{"formula": "Zn₇AuAg₂", "sg": "Cm", "xc": "DFT-r2SCAN", "absorption of a small sphere in water (400 to 700 nm) [μm²/μm³]": 12, "absorption of a small sphere in water (700 to 1350 nm) [μm²/μm³]": 2.6}
{"formula": "Sn₄ZnAu₃Ba₂", "sg": "P-4m2", "xc": "DFT-r2SCAN", "interband ε2 (3 eV)": 13, "interband ε2 (5 eV)": 6.1}
{"formula": "Mg4Ir", "sg": "I4/m", "xc": "DFT-r2SCAN", "absorption of a small sphere in water (400 to 700 nm) [μm²/μm³]": 16, "absorption of a small sphere in water (700 to 1350 nm) [μm²/μm³]": 5.8}
{"formula": "BaAg2SnS4", "sg": "I222", "case": "gap: HSE06, wavelength: 589, thickness: 500", "xc": "an independent-particle absorption spectrum (r²SCAN, shifted to HSE06's gap)", "calculated height of the onset of absorption above the band gap [eV]": 1.40, "refractive index at 589 nm": 2.59, "birefringence at 589 nm": 0.172}
{"formula": "zinc-blende GaSb", "sg": "F-43m", "case": "vacancy of Ga next to interstitial H", "xc": "DFT-HSE06", "remark": "shallow levels aren't counted", "highest stable charge [e]": -1, "lowest stable charge [e]": -2}
{"formula": "CaGe2O5", "sg": "Pbam", "xc": "DFT-r2SCAN", "hole mass (along c) [m_e]": 4.3, "hole mass (along b) [m_e]": 5.1, "hole mass (along a) [m_e]": 24}
{"formula": "BeZnS₂", "sg": "I-42d", "xc": "DFT-r2SCAN", "net magnetic moment [μB/atom]": 0.0}
{"formula": "InSr₂N", "sg": "Cmcm", "xc": "DFT-HSE06", "calculated band gap [eV]": 0.0}